r2SCAN gives Li in contact with GaAs(110) an interfacial energy per unit area (γ_int) of -3.42 J/m2. r2SCAN gives Co3Pt2Cu in C2/m a V/N of 12.7 Å³/atom. r2SCAN gives orthorhombic ZnPtNiCa2 in Imm2, No. 44 an elastic stiffness C11 of 134 GPa, an elastic stiffness C12 of 43.5 GPa, an elastic stiffness C13 of 77.2 GPa, an elastic stiffness C22 of 108 GPa, an elastic stiffness C23 of 44.0 GPa and an elastic stiffness C33 of 134 GPa. HSE06 gives Cd2Ta2O7 in C2/m a formation energy from the elements of -2.31 eV per atom. r2SCAN gives rhombohedral LaLuC3N6 in R3c, No. 161 a formation energy from the elements of -0.90 eV per atom. r2SCAN+rVV10 predicts that the v_{Se}^{0} defect in orthorhombic SnRa3Si3Se in Pnma, No. 62 has a change in total supercell magnetisation on introducing a vacancy of 0.00 μ_B. r2SCAN gives a random substitutional alloy of Sr4Hf2.714Ti0.286O10 in I4/mmm, No. 139 a mixing energy of -8.9 meV/atom, a ΔH_mix/[x(1 − x)] of -0.588 eV per shared site, a ρ of 6.94 g/cm³ and a deviation from Vegard's law, (V − V_Vegard)/V_Vegard of -0.7 %. r2SCAN gives tetragonal RuMnLaC2 in I-4m2, No. 119 a Re εr at 633 nm wavelength of 2.2 and an imaginary relative permittivity (2nk) at 633 nm of 19.